{"compound": "NpThS2", "space_group": "R-3m, no. 166", "method": "r2SCAN", "site moments (Th) [μB]": -0.03, "site moments (Np) [μB]": 3.62}
{"compound": "Cu2MnS3", "space_group": "Fdd2", "method": "r2SCAN", "site moments (Mn) [μB]": 3.64}
{"compound": "MnCrVNb", "space_group": "F-43m, no. 216", "method": "r2SCAN", "site moments (Nb) [μB]": -0.49, "site moments (V) [μB]": -1.53, "site moments (Cr) [μB]": 1.46, "site moments (Mn) [μB]": 1.70}